Calculated properties

Zr5Sn3S (space group #193), (11-22) surface plane by the study of adsorption in HSE06 (starting from r²SCAN's structures) => adsorption energy of H by HSE06 -1.22 eV
Zr32BC24N7 (space group #47), (0 0 1) surface plane by the study of adsorption in HSE06 (starting from r²SCAN's structures) => adsorption energy of H by HSE06 -0.73 eV, adsorption energy of N by HSE06 -1.13 eV, adsorption energy of H less that of N by HSE06 0.40 eV